| compound | space group | case | functional | remark | result |
|---|---|---|---|---|---|
| Y<sub>3</sub>NiPt<sub>8</sub> | Cm | - | r2SCAN meta-GGA | - | DOS(E<sub>F</sub>) (with SOC) 0.62 per eV per atom; atomization energy per atom with SOC 5.73 eV per atom |
| LiFe<sub>2</sub>P<sub>3</sub>O<sub>10</sub> | P2<sub>1</sub>/m | - | r2SCAN+U | - | number of electrons in occupied 3d states per Fe atom 6.2; normalized first moment of the occupied Fe 3d projected density of states about the VBM -3.36 eV; number of electrons in occupied 3p states per P atom 1.0; normalized first moment of the occupied P 3p projected density of states about the VBM -7.25 eV; number of electrons in occupied 2p states per O atom 5.0; normalized first moment of the occupied O 2p projected density of states about the VBM -5.02 eV |
| wurtzite BeTe | P63mc | at 600 K | r2SCAN meta-GGA | - | κ<sub>ph</sub> ∥ a 29 W m-1 K-1; lattice thermal conductivity κ<sub>l</sub> in the b direction 29 W m-1 K-1; c-axis lattice thermal conductivity 28 W m-1 K-1 |
| HfTiAu<sub>2</sub>Cu<sub>2</sub>In<sub>2</sub> | I-4 | - | DFT-LDA | doubtful: it includes the strain energy of another functional's geometry | E<sub>form</sub> -0.1 eV per atom |
| ScTaO4 | C2/c | electrons | r2SCAN with spin–orbit coupling | - | 600 K Seebeck coefficient when doped to 1e+18 carriers per cubic centimeter -725 μV K⁻¹; 600 K Seebeck coefficient when doped to 1e+19 carriers per cubic centimeter -527 μV K⁻¹; 600 K Seebeck coefficient when doped to 1e+20 carriers per cubic centimeter -332 μV K⁻¹; 600 K Seebeck coefficient when doped to 1e+21 carriers per cubic centimeter -161 μV K⁻¹ |
| Gd<sub>3</sub>ScO | Pm-3m | at 1.5 GPa | DFT (PBEsol) | not the ground state | lowest q = 0 optical phonon frequency ν<sub>opt</sub> (minus sign if imaginary) 99.69 cm⁻¹ |
| LiAgInF<sub>5</sub> | C2/c | - | r2SCAN meta-GGA | - | non-SOC r2SCAN band gap 2.57 eV |
| MnFe<sub>8</sub>Ni<sub>3</sub> | Pmmm | - | OFR2 | - | net magnetic moment μ 2.2 μ_B/atom |
| CuV5O12 | C2 | - | r2SCAN+U | - | Curie temperature 22 K; mean-field transition temperature T<sub>MF</sub> 30 K; paramagnetic Curie–Weiss temperature 30 K; energy span of the magnon dispersion 14 meV; spin-wave stiffness coefficient 52 meV Å²; exchange stiffness 0.17 pJ/m |
| C<sub>6</sub>H<sub>8</sub>KN<sub>5</sub>O<sub>2</sub> | C2/c | - | r2SCAN+rVV10 | - | phonon free energy at 50 K 194 meV per atom; phonon free energy at 100 K 192 meV per atom; phonon free energy at 200 K 185 meV per atom; phonon free energy at 298 K 174 meV per atom; phonon free energy at 600 K 120 meV per atom; phonon free energy at 1000 K 9 meV per atom |
| Sr2Ca2Mg | I4/mmm | - | r2SCAN meta-GGA | - | E_above_hull 40 meV per atom; cohesive energy 1.90 eV per atom; ρ<sub>calc</sub> 2.14 g/cm^3 |
| Ru<sub>2</sub>ZnSi<sub>2</sub> | P4/mbm | - | r2SCAN meta-GGA | - | average volume per atom 14 Å³/atom |
| WFe<sub>3</sub>P<sub>2</sub> | Pmn2<sub>1</sub> | - | r2SCAN meta-GGA | - | E<sub>form</sub> -0.3 eV per atom |
| Ca<sub>2</sub>EuV<sub>2</sub>O<sub>8</sub> | R-3m | - | r2SCAN meta-GGA | - | effective mass of electrons in the (001) plane 1.9 m_e; conduction-band effective mass along c 2.6 m_e |
| CaAl<sub>2</sub>Sn<sub>2</sub> | P-3m1 | - | HSE06 hybrid DFT | - | calculated VBM–CBM gap 0.0 eV |
| La2MgZnSe5 | Cmc21 | - | r2SCAN meta-GGA | - | effective mass of electrons 0.85 m_e |